| formula | symmetry | case | functional | remark | result |
|---|---|---|---|---|---|
| TiNbAl2 | P4/mmm | SL with (m, n) = (3, 3) | r²SCAN | - | elastic constant C11 284.3 GPa; elastic constant C12 50.11 GPa; elastic constant C13 90.71 GPa; elastic constant C33 213.4 GPa; elastic constant C44 121.1 GPa |
| ZrNbAl4 | P6/mmm | - | GGA-PBEsol | doubtful: the cell is unstable against strain in DFT | elastic constant C11 128.1 GPa; elastic constant C12 147.2 GPa; elastic constant C13 90.70 GPa; elastic constant C33 198.1 GPa; elastic constant C44 78.53 GPa |
| KCN | Pmmn | - | revPBE | in the model cell's axes, which needn't be the real crystal's | elastic constant C11 20.9 GPa; elastic constant C12 4.3 GPa; elastic constant C13 11.0 GPa; elastic constant C33 29.6 GPa; elastic constant C44 1.0 GPa; elastic constant C66 4.8 GPa |
| SrAgSn3 | I4mm | - | PET-OMat-S (machine-learned potential) | - | elastic constant C11 49.37 GPa; elastic constant C12 51.93 GPa; elastic constant C13 36.20 GPa; elastic constant C33 63.43 GPa; elastic constant C44 9.36 GPa |